Calculated properties

DFT-PBEsol predicts that Mg2ZnSe2Te (I-4m2, No. 119) has a conventional cell volume (12 atoms) of 323.7 Å³.
PET-OMat-S (machine-learned potential) gives intermetallic RhAg2Cu2Al5 (Cm, No. 8) a conventional cell volume of 314.7 Å³, a number of formula units Z of 2 and a volume per atom of 15.73 Å³.
DFT-HSE06 predicts that TeSO4 (Ima2, No. 46) has a conventional cell volume of 366.3 Å³, a number of formula units Z of 4 and a volume per atom of 15.26 Å³.
rev-vdW-DF2 predicts that Hf2CrIn (P4/mmm) has a conventional cell volume of 75.29 Å³, a number of formula units Z of 1 and a volume per atom of 18.82 Å³.
DFT-r2SCAN gives ZrSiC2 (P3m1, No. 156) a conventional cell volume of 160.0 Å³ and a number of atoms in the cell of 12.
DFT-PBE predicts that RhAl2B (P63/mmc) has a conventional cell volume (8 atoms) of 104.4 Å³ and a volume per atom of 13.05 Å³.
DFT-r2SCAN gives Li2ZnH4 (lithium zinc hydride) (Fd-3m, No. 227) a conventional cell volume of 479.9 Å³ and a number of formula units Z of 8.
SevenNet-0+D3(BJ) (machine-learned potential) predicts that Sr4ZrTi3O12 (Im-3m) has a conventional cell volume of 505.8 Å³, a number of atoms in the cell of 40 and a volume per atom of 12.65 Å³.
AM05 predicts that In8P3As4Sb (Pm, No. 6) has a conventional cell volume (16 atoms) of 449.4 Å³.
MACE-MPA-0 (machine-learned potential) predicts that Mg2Hg2S3Se (R3m, No. 160) has a conventional cell volume (hexagonal axes) of 626.9 Å³, a number of formula units Z of 3 and a volume per atom of 26.12 Å³.
DFT-r2SCAN gives RbMgBO3 (P2_13, No. 198) a conventional cell volume (Z = 4) of 333.6 Å³ and a volume per atom of 13.90 Å³.
DFT-r2SCAN gives Li5NiCuSi2 (lithium nickel copper silicide) (P3m1, No. 156) a conventional cell volume (Z = 1) of 123.1 Å³.